Calculated properties

* rhombohedral ordered Hf0.2Zr0.8O2 in R-3m: DFT-PBE conventional cell volume (hexagonal axes) 500.3 Å³, number of atoms in the cell 45
* tetragonal Cs5Se3 in I4/m: r2SCAN+rVV10 conventional cell volume (32 atoms) 1299 Å³